Calculated properties

We ran r²SCAN+rVV10 on CaAg8Te6 in #148 and found that its energy above the convex hull is 60 meV atom⁻¹, its cohesive energy per atom is 3.10 eV per atom, its DOS(E_F) is 0.50 per eV per atom, its bare linear specific-heat coefficient γ_b is 17.7 mJ/(mol K²), its mass density is 7.30 g/cm^3 and its DFT+SOC formation energy is -0.263 eV per atom.

We ran PBEsol+DMFT on TiZnGa in #194 and found that its coefficient of the T-linear term in the electronic heat capacity is 3.969 mJ/(mol K²).

We ran r2SCAN meta-GGA on Sc4Ni2IrCu in R-3m and found that its energy above the convex hull is 2 meV atom⁻¹, its cohesive energy per atom is 5.16 eV per atom, its DOS(E_F) is 0.56 per eV per atom, its bare linear specific-heat coefficient γ_b is 10.56 mJ/(mol K²), its mass density is 7.07 g/cm^3 and its DFT+SOC formation energy is -0.598 eV per atom.

When BaAuGa in #198 is calculated with r2SCAN meta-GGA, the constant-volume heat capacity (Cv, 50 K) is 42.6 J/(mol K), the constant-volume heat capacity (Cv, 100 K) is 61.8 J/(mol K), the constant-volume heat capacity (Cv, 200 K) is 70.8 J/(mol K), the constant-volume heat capacity (Cv, 298 K) is 72.9 J/(mol K), the constant-volume heat capacity (Cv, 600 K) is 74.4 J/(mol K) and the constant-volume heat capacity (Cv, 1000 K) is 74.7 J/(mol K).

We ran r2SCAN meta-GGA on ThGeN in #11 and found that its energy above the convex hull is 0.0 meV atom⁻¹, its cohesive energy per atom is 6.18 eV per atom, its DOS(E_F) is 0.35 per eV per atom, its bare linear specific-heat coefficient γ_b is 2.46 mJ/(mol K²), its mass density is 8.63 g/cm^3 and its DFT+SOC formation energy is -1.312 eV per atom.

We ran r2SCAN meta-GGA on Ca2BiAlO6 in #14 and found that its constant-volume heat capacity (Cv, 50 K) is 22 J/(mol K), its constant-volume heat capacity (Cv, 100 K) is 75 J/(mol K), its constant-volume heat capacity (Cv, 200 K) is 155 J/(mol K), its constant-volume heat capacity (Cv, 298 K) is 195 J/(mol K), its constant-volume heat capacity (Cv, 600 K) is 233 J/(mol K) and its constant-volume heat capacity (Cv, 1000 K) is 243 J/(mol K).

When Ti3PdZn2 in Pmmm is calculated with r2SCAN meta-GGA, the energy above the convex hull is 26 meV atom⁻¹, the cohesive energy per atom is 3.87 eV per atom, the DOS(E_F) is 0.63 per eV per atom, the bare linear specific-heat coefficient γ_b is 8.88 mJ/(mol K²) and the mass density is 6.85 g/cm^3.

When Co4AlIn2Ge in #47 is calculated with PBEsol+DMFT, the coefficient of the T-linear term in the electronic heat capacity is 49.264 mJ/(mol K²).